H2ICl2 in #15 by r²SCAN+rVV10 => absorption of a small sphere in water (400 to 700 nm) 3.0 μm²/μm³, absorption of a small sphere in water (700 to 1350 nm) 16 μm²/μm³
Ag2ZnSiO4 in Pc by r²SCAN+rVV10 => computed least direct gap 1.12 eV
InHf2Te4 in #10 by optB88-vdW (remark: doubtful: it includes the strain energy of another functional's geometry) => formation energy -0.70 eV per atom
P-AuBr(001)/B3 AlSb(110) interface by r²SCAN+rVV10 with HSE06 band edges => valence offset (film less substrate) -0.96 eV, conduction offset (film less substrate) -0.01 eV
SnAuAgBaSe4 in #5 by r²SCAN+rVV10 => electron mass (at 12° from c) 0.25 m_e, electron mass (at 12° from the normal to the bc plane) 0.39 m_e, electron mass (along b) 0.57 m_e
AgHf in #129 by SCAN => density of states within about 0.4 eV of the Fermi level 0.488 states/eV per atom
KBOF2 in #14, point defect Vac_F, Wyck. 4e, frac. coords [0.49, 0.65, 0.07] by r²SCAN with HSE06 band edges (remark: further charges may be stable) => zero phonon line (hole capture at charge 0) 5.88 eV, relaxation energy (hole capture at charge 0) 2.77 eV, mean phonon energy (hole capture at charge 0) 93 meV, lower bound on the Huang Rhys factor (hole capture at charge 0) 29.6, classical barrier to nonradiative capture (hole capture at charge 0) 0.88 eV, emission peak if radiative (hole capture at charge 0) 3.11 eV
CuRhF5 in C2/c by r²SCAN+U+rVV10 => formation energy -1.71 eV per atom
Zr3NaO6 in #8 by r2SCAN meta-GGA => mean distance from the Na site to its 4 nearest neighbours 2.283 Å
Ga4BaO7 in #31, holes by HSE06 + spin-orbit coupling => Seebeck coefficient at 600 K (doping 1e+18 per cm³) 757 μV/K, Seebeck coefficient at 600 K (doping 1e+19 per cm³) 558 μV/K, Seebeck coefficient at 600 K (doping 1e+20 per cm³) 361 μV/K, Seebeck coefficient at 600 K (doping 1e+21 per cm³) 167 μV/K
K₃Ir₂O₆ in No. 148, K-site Rb, 1/12 substitution by r2SCAN meta-GGA => lattice constant a 10.86 Å, lattice constant c 10.60 Å, mean distance from the doped site to its 6 nearest neighbours 2.799 Å, change in volume per atom 0.851 %
Pu3GaRb2O12 in #12 by r²SCAN+U => energy above hull 117 meV/atom, density 6.34 g/cm³
Al2NbTi3 in #164 by PBEsol+DMFT at 600 K with a fixed double counting, paramagnetic => paramagnet's gap by DMFT 0.0 eV, mass enhancement by DMFT 1.20, electronic heat capacity coefficient γ by DMFT, per formula unit 19.4 mJ/(mol K²), largest instantaneous local moment along one axis by DMFT 1.73 μB, paramagnet's largest lasting local moment along one axis by DMFT 0.25 μB
CdNa2SiO4 in #82 by r2SCAN meta-GGA => electrons per atom (filled shells, Cd 4d) 9.9, band centre from the valence band top (filled shells, Cd 4d) -6.28 eV, electrons per atom (filled shells, Si 3p) 0.9, band centre from the valence band top (filled shells, Si 3p) -3.28 eV, electrons per atom (filled shells, O 2p) 5.3, band centre from the valence band top (filled shells, O 2p) -1.90 eV
Y11Lu5O24 in #1 by r2SCAN meta-GGA => elastic constant (C24) -0.4 GPa, elastic constant (C25) -0.2 GPa, elastic constant (C26) -8.8 GPa, elastic constant (C34) 1.4 GPa, elastic constant (C35) 0.8 GPa, elastic constant (C36) 9.8 GPa
trigonal TiTe2(0001) on top of rhombohedral Bi2Te3(0001) by r²SCAN+rVV10 (remark: this method failed a lab check: work of separation) => work of separation 0.253 J/m²
LaTe in #194 by r²SCAN+rVV10 => colour CIELAB (L*) 47, colour CIELAB (a*) 4, colour CIELAB (b*) -14, colour CIELAB (C*) 15
La2RhAu in R-3m by r2SCAN meta-GGA => colour CIELAB (L*) 79, colour CIELAB (a*) 6, colour CIELAB (b*) 9, colour CIELAB (C*) 11
BiPb6Ca3Sb2 in #12 by DFT (PBEsol) => lowest optical phonon at the zone centre (negative if imaginary) 24.81 cm⁻¹
GdCs3Sb2O6 in #164 by r2SCAN meta-GGA => mean Bader basin volume (Cs) 34.1 Å³, mean Bader basin volume (Gd) 14.9 Å³, mean Bader basin volume (Sb) 28.1 Å³, mean Bader basin volume (O) 16.3 Å³
Sr4Sb3 in #220 by r²SCAN+rVV10 => unscreened plasma energy of free electrons 1.69 eV, lowest plasmon 12.29 eV, sunlight absorbed by an opaque piece 70 %, daylight through a 10 nm film 62 %, mean interband ε2 from 800 to 2500 nm 7.2
zinc-blende GaN by r2SCAN meta-GGA => mean lattice thermal conductivity at 300 K with a single isotope of each element 311.3 W/(m K)
C16H20CoN14S2 in #2 by r²SCAN+rVV10 => nearest neighbours (C–H) 1.08 Å, nearest neighbours (C–N) 1.18 Å, nearest neighbours (C–S) 1.62 Å, nearest neighbours (Co–N) 2.05 Å
Li2SiSe2S in #36 by DFT (PBEsol) => mean electron effective mass 0.51 electron masses
Pt3In0.25Mn0.75 in Pm-3m, random alloy by r2SCAN meta-GGA => volume 15.3 Å³ per atom
Sc2TeSe in #187, +1.5% [0001] uniaxial strain by r2SCAN meta-GGA => mean transverse strain -0.625 %
Ta5C6 in #65 by r²SCAN-L (remark: doubtful: the cells may differ in a second way, such as a distortion that only some of them made, so their differences needn't come from the stated change) => density of states within about 0.4 eV of the Fermi level 0.174 states/eV per atom
MgCa2BaSi2O8 in #147, 600 K by r2SCAN meta-GGA => cubic forces at classical thermal displacements percent of harmonic 20, four phonon percent of heat carrying phonons scattering 24, tunnelling percent of conductivity 33
Ga3Rh2Fe in #123, in the FeRh2Al3 lattice by DFT (PBEsol) => bulk modulus 229 GPa
(110) SnAu2Sc2 surface in #127 by r2SCAN meta-GGA => surface energy 1.25 J/m²
CsGa3Se2O6F6 in #186 by r2SCAN meta-GGA => bulk modulus 39 GPa
KVHSe2O7 in P21/m by r²SCAN+U => distance to the next valence band of its spin 1.02 eV